Calculated properties

Compound, Symmetry, Case, Method, Remark, Result, experiment
NaCu2(SeO4)2(OH)2, C2/m, "(20-1) surface, ending in O over O, Se and H", r2SCAN, -, occupied surface-state energy relative to the VBM 0.14 eV; direction-averaged surface stress (tensile positive) 0.4 N/m, -
chalcopyrite silver gallium telluride, -, temperature: 300, "Boltzmann equation in PET-MAD, on a structure that the potential relaxed and DFT didn't", -, "average lattice thermal conductivity at room temperature from the Boltzmann transport equation with a machine-learned potential 2.39 W/(m K); lattice contribution to the thermal conductivity at room temperature, maximum over all directions (Boltzmann transport, machine-learnt potential) 2.42 W/(m K); LTC in the most thermally resistive direction at room temperature from the phonon Boltzmann equation with MLIP force constants 2.33 W/(m K); lattice thermal conductivity anisotropy ratio κ_max/κ_min at room temperature (BTE, machine-learned potential) 1.04; orientation-averaged phonon thermal conductivity at room temperature excluding phonon-isotope scattering (BTE with MLIP force constants) 2.41 W/(m K); avg. phonon linewidth/frequency (300 K, BTE, ML potential) 2.21 %", "thermal conductivity = 1 W/(m K) (chalcopyrite, 300 K)"
Sn2CuRhLa, P4/nmm, -, r2SCAN, -, Fermi-level DOS projected onto La 5d orbitals (per eV per La atom) 0.68; Fermi-level DOS projected onto La 4f orbitals (per eV per La atom) 0.10; Fermi-level DOS projected onto Rh 4d orbitals (per eV per Rh atom) 0.49; Fermi-level DOS projected onto Cu 3d orbitals (per eV per Cu atom) 0.094; Fermi-level DOS projected onto Sn 5s orbitals (per eV per Sn atom) 0.039; Fermi-level DOS projected onto Sn 5p orbitals (per eV per Sn atom) 0.40, -
Ba4AsPO, Cmcm, -, r2SCAN+rVV10, -, average QTAIM atomic volume of Ba 28.5 Å3; average QTAIM atomic volume of As 48.0 Å3; average QTAIM atomic volume of P 46.0 Å3; average QTAIM atomic volume of O 15.5 Å3, -
BiIrSe2, R-3m, -, r2SCAN+rVV10, -, ρ 9.39 g cm⁻³; energy relative to the most stable decomposition products 128 meV/atom; crystal binding energy relative to isolated atoms 4.14 eV/atom; total density of states (TDOS) at E_F 0.24 per eV per atom, -
La3Ir4Zn7, C2/m, -, r2SCAN, -, density of states at the Fermi level with spin-orbit coupling 0.43 per eV per atom; cohesive energy with SOC 3.89 eV/atom, -
RbK2LaBr6, R3, -1% biaxial strain in the (0001) plane, HSE06+BSE, doubtful, binding energy E_b of the lowest-energy direct exciton 2.023 eV; spectral position of the lowest-energy bright exciton 3.837 eV; BSE refractive index at 589 nm 1.798, -
SnC2N4, Pn-3m, -, WC, -, calculated lowest direct bandgap 3.457 eV, -
PdCuLiF6, Pc, -, r2SCAN+U, -, formation enthalpy -2.00 eV/atom, -
ordered AcAs0.5P0.5, P6_3/mmc, elements: metals, r2SCAN+rVV10, another defect is cheaper, formation energy of the most stable exchange antisite pair 8.78 eV, -
ZrRuAuZn, I-4m2, -, r2SCAN, -, density of electronic states g(E) within roughly 0.2 eV on either side of the Fermi level 0.366 states/eV per atom; ⟨v_F⟩ 6.077 10⁵ m/s; direction-averaged ω_p 4.818 eV; ω_p (basal plane) 2.891 eV; unscreened plasma frequency along c 7.274 eV; direction-averaged resistivity scaling figure of merit (ρ_0λ) 13.82 10⁻¹⁶ Ω m², -
TbMnInBr6, P-31c, -, r2SCAN+U+rVV10, 4f levels left out, E_above_hull 34 meV/atom; ρ 4.45 g cm⁻³; net moment of the non-4f electrons 0.00 μB per formula unit, -
NdFe12B6, R-3m, -, r2SCAN, -, Nd site magnetic moment without 4f moments -0.18 μ_B; B site magnetic moment without 4f moments -0.19 μ_B, -
Ta2S3, P6_322, -, r2SCAN, -, K/μ 1.43; longitudinal sound velocity v_L 5.18 km/s; shear sound velocity 3.11 km/s; mean sound speed 3.44 km/s; Debye temperature 390 K; minimum lattice thermal conductivity κ_min 0.92 W/(m K), -
Ti2NaBrCl8, P2_1/m, -, r2SCAN+U+rVV10, -, ρ 2.65 g cm⁻³; energy relative to the most stable decomposition products 11 meV/atom, -
Mo5Cu4O17, P-1, -, HSE06 with spin–orbit coupling, "The electrons are so heavy that they may hop rather than move in bands, which the calculation assumes", "intrinsic S(900 K) along the σ_max axis -175 uV/K; thermoelectric power of the undoped crystal along its second-best conducting axis at 900 K -603 uV/K; Seebeck coefficient α without doping (third most conductive axis, T = 900 K) 318 uV/K", -